Computed values

crystal; space group; functional; remark; energy barrier for NH3 dissociation from the molecularly adsorbed state (r²SCAN) [eV]; DFT-r2SCAN transition-state energy for bond cleavage in NH3 [eV]
Y4ZrN5(001); I4/m; r²SCAN; on (001), N next to Y, H to N and Y; 0.45; -0.227